Simulation summary

Within hybrid DFT (HSE06), HgZr4S8 in R-3m, no. 166 is found to have a computed Eg^dir of 0.37 eV, a computed E_gap with SO coupling of 0.37 eV and a computed minimum direct band gap with spin-orbit coupling of 0.37 eV.
RbNaSnF6 in Pbcn, no. 60 was studied in hybrid DFT (HSE06), where its computed Eg^dir equals 7.78 eV, its computed E_gap with SO coupling equals 7.77 eV and its computed minimum direct band gap with spin-orbit coupling equals 7.77 eV.
InSn2Br5 in I4/mcm, no. 140 was studied in hybrid DFT (HSE06), where its computed Eg^dir equals 2.89 eV, its computed E_gap with SO coupling equals 2.75 eV and its computed minimum direct band gap with spin-orbit coupling equals 2.85 eV.
Within r2SCAN+U, spinel mercury chromite is found to have a computed Eg^dir of 2.05 eV and a computed E_gap with SO coupling of 1.15 eV.
Na2CuV2O4F6·2H2O in P21/c, no. 14 was studied in DFT (r2SCAN), where its computed Eg^dir equals 1.36 eV.
Within hybrid DFT (HSE06), K2ScSi4O10F in I4/m, no. 87 is found to have a computed Eg^dir of 6.63 eV and a computed E_gap with SO coupling of 6.56 eV.
EuBi2O4Cl in P4/mmm, no. 123 was studied in hybrid DFT (HSE06), where its computed Eg^dir equals 2.34 eV.
C22H28N2O6 in P-1, no. 2 was studied in hybrid DFT (HSE06), where its computed Eg^dir equals 3.18 eV and its computed E_gap with SO coupling equals 3.10 eV.